Calculated properties

Task: estimate the optB88-vdW result for the SrRhBi(010) surface (P2$_{1}$/m, #11) (film thickness 9.0 Å) (remark: doubtful: it includes the strain energy of another functional's geometry).
Answer: specific surface energy 1.0 J m⁻²

Q: What does r2SCAN give for TiSn$_{6}$O$_{8}$ (P2$_{1}$/c, #14)?
A: The ΔH$_{f}$ is -1.7 eV/atom.